Ir7Cr (#225), -1.5% (111) biaxial strain | PBEsol+DMFT | electronic heat capacity coefficient γ: 25.176 mJ/(mol K²)
ZrTi2Al2 (P4/mbm) | r2SCAN | energy above hull: 60 meV/atom | cohesive energy: 4.81 eV/atom | states at Fermi level: 0.71 per eV per atom | unenhanced Sommerfeld coefficient: 8.40 mJ/(mol K²) | density: 4.44 g/cm³